Simulation summary

Within r2SCAN meta-GGA, YAgZn11 (space group C2/m) is found to have a K0 of 95 GPa.

Within r2SCAN meta-GGA, ClNaO2 (space group C2/c) is found to have a K0 of 28 GPa.

Within r²SCAN+rVV10, diyttrium triselenide (space group C2/m) is found to have an electron density-of-states effective mass of 0.66 mₑ, a CB effective density of states at room temperature of 1.4e+19 cm^-3, an energy separation to the next conduction band of 0.66 eV, an effective mass of holes of 0.73 mₑ, a DOS effective mass m*_DOS (holes) of 0.86 mₑ and an effective density of states in the valence band at room temperature of 2e+19 cm^-3.

Fe3W (space group Immm) was studied in r2SCAN meta-GGA, where its magnitude of the W spin magnetic moment with spin-orbit coupling equals 0.49 μB and its total spin magnetization with SOC equals 6.20 μB per formula unit.

Within r²SCAN+rVV10, Ba3Cd2Sb4 (space group C2/m) is found to have an ε2^inter(0.5 eV) of 1.1, an ε2^inter(0.75 eV) of 1.2, an ε2^inter(1 eV) of 1.8, an ε2^inter(1.25 eV) of 2.0, an ε2^inter(1.5 eV) of 2.7 and an ε2^inter(2 eV) of 9.1.

Within MACE-MPA-0 (machine-learned potential), Hf2Mo (space group Cmcm) is found to have a lowest optical phonon frequency at Γ (imaginary shown as negative) of 71.88 cm-1.

the Fm-3m PtSn2 (111)/P4_2/mnm TaO2 (100) interface was studied in r²SCAN+rVV10, where its work of separation W_sep equals 0.64 J m⁻², its minimum distance across the interface d_min equals 2.30 Å and its work function difference (PtSn2 minus TaO2) equals -0.27 eV.

Within r²SCAN+D4, BaCuLaSe4 (space group I4mm) is found to have a computed bandgap of 0.00 eV.

Within r²SCAN with HSE06 band edges, Sc_i in thortveitite (scandium pyrosilicate) (space group C2/m) (remark: further charges may be stable) is found to have an emission FWHM at room temperature for hole capture in charge state +2 of 0.72 eV.

Pm-3m NbRh3(110) on Fm-3m PbTe(110) was studied in r²SCAN+rVV10, where its minimum distance across the interface d_min equals 2.62 Å and its interface dipole potential step ΔV equals 0.0818 eV.

GeLi2Se3 (space group Cmc2_1) was studied in strained cells' stresses (r²SCAN), where its P-wave modulus M as provided to AMSET equals 49 GPa.

Within r²SCAN+rVV10 with HSE06 band edges, I-42d CdSnP2 (110) on I-42d ZnSnP2 (110) (remark: not checked against measurements) is found to have a valence band offset of CdSnP2 with respect to ZnSnP2 of 0.02 eV and a conduction band offset of CdSnP2 with respect to ZnSnP2 of -0.50 eV.